C₃Ge₃Si₄Ta₂ (#156) by rev-vdW-DF2 -> volume of the conventional unit cell 186.4 Å³, number of formula units Z 1, volume per atom 15.53 Å³
CoGe₂Mn₂Ni (#11) by r2SCAN meta-GGA -> volume of the conventional unit cell 159.5 Å³, number of formula units Z 2
ordered In₀.₈Al₀.₂P₀.₄As₀.₆ (#160) by DFT (PBE) -> volume of the conventional unit cell (hexagonal axes) 811.8 Å³, number of atoms in the cell 30
pyrite-type GeO₂ by HSE06 hybrid DFT -> volume of the conventional unit cell 102.5 Å³, number of atoms in the cell 12
I₆LaNaTl₂ (#146) by optPBE-vdW -> volume of the conventional unit cell (hexagonal axes, 30 atoms) 1382 Å³
Te (R-3m) by r2SCAN+D4 -> volume of the conventional unit cell (hexagonal axes, 3 atoms) 95.79 Å³
ordered BTe₀.₅Se₀.₅S (#2) by rVV10 -> volume of the conventional unit cell 292.2 Å³, number of atoms in the cell 12
Al₂Co₃Nb (#123) by TM -> volume of the conventional unit cell (Z = 1) 72.33 Å³
Ba₂Mn₄O₁₁Y₂ (#65) by r2SCAN+U -> volume of the conventional unit cell (Z = 2) 467.8 Å³
B1 HRb by DFT (PBE) -> volume of the conventional unit cell (Z = 4) 221.5 Å³, volume per atom 27.69 Å³
ZrTiCo2Ni2Zn2 (P-4m2) by DFT (PBEsol) -> volume of the conventional unit cell 101.1 Å³, number of atoms in the cell 8
HfOsP (#189) by r2SCAN meta-GGA -> volume of the conventional unit cell 135.3 Å³, number of atoms in the cell 9